First-principles data

compound; space group; case; theory; result
Pd5GaAs (palladium gallium arsenide); P4/mmm; (001) slab, outermost layer half a plane of As, subsurface 2 Pd; r²SCAN; outer atoms move out from slab middle (As) -0.27 Å
ZrN (100) on a ZrC (100) substrate; -; -; r2SCAN+rVV10; "work of separation 4.17 J/m²; shortest distance across 2.26 Å; contact potential -1.78 eV"